First-principles data

Within DFT (r2SCAN), the Ga(Be) defect in ZnBe3Te4 (#215) (substitution level 1/12) is found to have a lattice constant a of 5.826 Å, a mean distance from the doped site to its 4 nearest neighbours of 2.759 Å and a change in volume per atom of 2.661 %. PtS2Cl6 (#2) (under 4 GPa) was studied in rVV10, where its lowest optical phonon at the zone centre (negative if imaginary) equals 68.54 cm⁻¹. Within r²SCAN+SOC, conduction electrons in barium orthothiophosphate (#164) is found to have a highest power factor over relaxation time (with a coefficient of at least 100 microvolt per K, 300 K) of 3.4 ×10¹⁰ W/(m K² s). ZnFe2Ti3 (#123) (under 7.5 GPa) was studied in DFT (LDA), where its density of states within about 0.2 eV of the Fermi level equals 0.478 states/eV per atom. Within DFT (r2SCAN), Cs2TlYbF6 (Fm-3m) is found to have a mean Bader charge (Cs) of 0.92 e, a mean Bader charge (Tl) of 0.88 e, a mean Bader charge (Yb) of 2.28 e and a mean Bader charge (F) of -0.83 e. Within r²SCAN+rVV10, the (001) surface of RbGdTe4 (P4/nbm) (ending in half a plane of Rb over 2 Te, from the bulk band edges) (remark: The ionisation energy lies outside the usual range, so it may be wrong) is found to have a surface electron affinity of 1.0 eV. K6Yb3P5S20 (C2/c) was studied in revPBE, where its net moment equals 0.1 μB per atom. Within DFT (r2SCAN), MgSrSi2P4 (#82) is found to have a mean electron mass of 0.42 electron masses. AlZn2Pd4Sr (#166) was studied in DFT (r2SCAN), where its width of hyperbolic range equals 0.00 eV and its mean interband ε2 from 800 to 2500 nm equals 31. ZrBaTeO6 (#163) was studied in hybrid DFT (HSE06), where its calculated least direct gap equals 4.62 eV, its calculated band gap with spin-orbit coupling equals 4.61 eV and its calculated least direct gap with spin-orbit coupling equals 4.61 eV. Within r²SCAN+rVV10, hexagonal Hf2S(0001) grown on tetragonal AgYTe2(001) (remark: this method failed a lab check: work of separation) is found to have a work of separation of 2.09 J/m². Within r²SCAN+rVV10, Pt2SiS4 (R-3m) is found to have a density of 6.14 g/cm³, a cohesive energy of 4.64 eV/atom and a states at Fermi level of 0.24 per eV per atom.